{"compound": "Sr₂SI₂", "space_group": "R-3m", "method": "PET-OMAD-S+D3(BJ) (machine-learned potential)", "remark": "without LO-TO splitting", "ω_max(Γ) [cm-1]": 223}
{"compound": "Zn₂SnO₄", "space_group": "P4₁22", "system": "n-type conduction", "method": "r²SCAN+SOC", "(S²σ/τ)_max at T = 300 K [×10¹⁰ W/(m K² s)]": 2.0, "(S²σ/τ)_max at T = 600 K [×10¹⁰ W/(m K² s)]": 5.6, "(S²σ/τ)_max at T = 900 K [×10¹⁰ W/(m K² s)]": 10}